| formula | symmetry | theory | net moment per formula unit [μB] |
|---|---|---|---|
| P2TeO7 | P2_1 | r2SCAN+rVV10 | 0.00 |
| stannite Cu2ZnSiTe4 | I-42m | HSEsol | 0.00 |
| AgSn4Se8 | R-3m | r2SCAN+rVV10 | 0.00 |
| LiAlP2Se6 | P312 | rev-vdW-DF2 | 0.00 |